DFT results

B2 Cd3 O6 (space group R3̄c, no. 167) / r2SCAN+rVV10 / magnetic moment: 0.00 Bohr magnetons per atom
Mn5O8 (space group R-3m) / r2SCAN+U / calculated density: 4.32 g/cc / ΔE vs. competing phases: 99 meV atom⁻¹ [measured: Mn5O8 (phase not stated): density = 4.85 g/cm³ (293 K)]
ThGeSe (space group I4/mmm) / SCAN / mean density of states in a window of roughly ±0.4 eV centred on E_F: 0.187 states/eV per atom
Zr3Si5 on Si, doped to 2.5 × 10²⁰ cm⁻³ / PBE / ideal work of adhesion: 2.32 J m-2